DFT results

Within r²SCAN, Ho$_{2}$O$_{7}$Si$_{2}$ in P$\bar{1}$, no. 2 is found to have a density of states effective mass for electrons of 0.53 m_e, an effective DOS N$_{c}$ (T = 300 K) of 9.7e+18 cm⁻³, an E$_{CB2}$ − E$_{CB1}$ of 0.45 eV, a hole effective mass m$_{p}$* of 16 m_e, a density of states effective mass of holes of 8.6 m_e and an effective density of states in the valence band at room temperature of 6.3e+20 cm⁻³.
C$_{7}$H$_{11}$NNiO$_{8}$ in P$\bar{1}$, no. 2 was studied in r2SCAN+U+rVV10, where its effective mass of electrons equals 3.70 m_e.